Formula & Space group & Functional & E_form [eV per atom] & measured \\
\hline
rhombohedral BiInS₃ & No. 160 & optB86b-vdW & -0.46 & - \\
tetragonal SrCdTlH & No. 129 & rev-vdW-DF2 & -0.34 & - \\
LaGe2SbSe6 & R3 & rev-vdW-DF2 & -0.64 & - \\
VTiC & R3m & PET-MAD-S 1.6 (machine-learned potential) & -0.66 & - \\
C15 Au₂Pb & - & SevenNet-0 (machine-learned potential) & -0.08 & formation enthalpy -1.2 kJ/mol (MgCu2 type (C15), 298 K) \\
trigonal WMoC & No. 156 & PET-OMat-S (machine-learned potential) & -0.08 & - \\
rhombohedral Y₂Os₃Be & No. 166 & DFT (PBEsol) & -0.23 & - \\
Si2CSn & Fmm2 & r2SCAN meta-GGA & 0.39 & - \\
trigonal CaBe₂Sb₂ & No. 164 & r²SCAN+rVV10 & -0.40 & - \\
trigonal Li₅Cu₂Ge₂ & No. 164 & r²SCAN+rVV10 & -0.31 & - \\
orthorhombic Ti₂NbN₃ & No. 47 & PET-OMat-S (machine-learned potential) & -1.49 & - \\
cubic LiMg₂Au & No. 225 & DFT (PBEsol) & -0.47 & - \\
silica sodalite (SiO2) & Im-3m & r2SCAN meta-GGA & -3.00 & SiO2 (alpha, P3121): formation enthalpy -910.94 kJ/mol (298 K) \\
monoclinic FeBr₂·2H₂O & No. 8 & r²SCAN+U+rVV10 & -0.98 & - \\
cubic UOs & No. 199 & r2SCAN meta-GGA & -0.11 & - \\
trigonal AcInGe & No. 156 & r2SCAN meta-GGA & -0.70 & - \\